Computed values

Task: estimate the r2SCAN meta-GGA result for Ti3TaPd2 (P4/mmm).
Answer: electrons per atom (filled shells, Ti 3d) 2.8, band centre from the Fermi level (filled shells, Ti 3d) -1.75 eV, electrons per atom (filled shells, Ta 5d) 4.1, band centre from the Fermi level (filled shells, Ta 5d) -1.91 eV, electrons per atom (filled shells, Pd 4d) 9.2 and band centre from the Fermi level (filled shells, Pd 4d) -3.91 eV